Calculations on a neutral Ni vacancy (next to 2 Al and 10 Ni) in Ni8Al (I4/mmm) (27-atom cell) with PBEsol+DMFT yield a maximum long-time d-shell magnetic moment in the paramagnetic phase of 0.315 μB and a largest unscreened (instantaneous) d-shell local moment of 1.037 μB. Calculations on p-type transport in I3O9Sc (R-3, no. 148) with HSE06 + spin-orbit coupling (remark: The holes are so heavy that they may hop rather than move in bands, which the calculation assumes) yield a thermoelectric power at 900 K and a carrier density of 1e+18 cm⁻³ of 842 uV/K, a thermoelectric power at 900 K and a carrier density of 1e+19 cm⁻³ of 644 uV/K, a thermoelectric power at 900 K and a carrier density of 1e+20 cm⁻³ of 445 uV/K and a thermoelectric power at 900 K and a carrier density of 1e+21 cm⁻³ of 245 uV/K. With r2SCAN with HSE06 band edges, we obtain for the Sc vacancy in KO2Sc (R-3m, no. 166) a photoluminescence linewidth at 300 K for recombination of a conduction-band electron with the defect in charge state -2 of 0.65 eV. With r2SCAN+rVV10, we obtain for ZrH2Cl6 (C2/c) a mean atoms-in-molecules (AIM) basin volume for Zr of 12.0 Å^3, a mean atoms-in-molecules (AIM) basin volume for H of 4.1 Å^3 and a mean atoms-in-molecules (AIM) basin volume for Cl of 31.3 Å^3. Calculations on ClI5SnZr (P1, no. 1) with CAM-B3LYP yield a Hill-averaged shear modulus G_H of 3.89 GPa, an isotropic Young's modulus in the Voigt–Reuss–Hill (VRH) scheme of 9.29 GPa, a ν_H of 0.196, a longitudinal wave speed c_L in a polycrystal of 1.588 km/s, a transverse elastic wave velocity in the polycrystal of 0.977 km/s and a θ_D from elastic constants of 90.34 K. With DFT-r2SCAN, we obtain for HfTa2N (P4/nmm) a volume per atom of 15 Å³ per atom. With DFT-r2SCAN, we obtain for AuS2TeY4 (P2/m, no. 10) a volume per atom of 24 Å³ per atom. With DFT-r2SCAN, we obtain for Sc3Co8Cu (R3m) a net magnetic moment μ of 0.9 Bohr magnetons per atom. Calculations on IrPdRh (P-3m1, no. 164) with DFT-r2SCAN yield a reflectance at 450 nm of 76 %, a reflectance at 550 nm of 78 %, a reflectance at 633 nm of 79 % and a reflectance at 650 nm of 80 %. Calculations on BrCuI (P2_1/c, no. 14) with r2SCAN+U+rVV10 yield a width of the energy range where the principal components of Re ε differ in sign of 2.59 eV and an average interband dielectric loss factor ε″ over the 800–2500 nm band of 6.8. With r2SCAN+rVV10 with HSE06 band edges, we obtain for Bi(0001) deposited on CaO(110) an E_c − E_F at the interface of 2.32 eV. With PBEsol+DMFT, we obtain for AlCr2O6Sc (R3, no. 146) (+0.8% uniaxial strain along [0001]) a maximum long-time d-shell magnetic moment in the paramagnetic phase of 2.914 μB and a largest unscreened (instantaneous) d-shell local moment of 3.059 μB. Calculations on AlCOTm (P6_3mc, no. 186) with r2SCAN shifted to the HSE06 gap yield an index of refraction at 589 nm for light polarized perpendicular to the c-axis of 2.72 and a refractive index along the c axis at 589 nm of 2.45. With DFT-r2SCAN, we obtain for Ca4Cu3Si (Pmm2, no. 25) a width of the energy range where the principal components of Re ε differ in sign of 0.00 eV and an average interband dielectric loss factor ε″ over the 800–2500 nm band of 26. Calculations on Nb3Te4 (C2/m, no. 12) with DFT-r2SCAN yield a net magnetic moment μ of 0.0 Bohr magnetons per atom. Calculations on Ag2BeGeS4 (I-4, no. 82) with DFT-r2SCAN yield a phonon free energy F_ph(50 K) of 42 meV per atom, a phonon free energy F_ph(100 K) of 38 meV per atom, a phonon free energy F_ph(200 K) of 20 meV per atom, a phonon free energy F_ph(298 K) of -8 meV per atom, a phonon free energy F_ph(600 K) of -133 meV per atom and a phonon free energy F_ph(1000 K) of -356 meV per atom.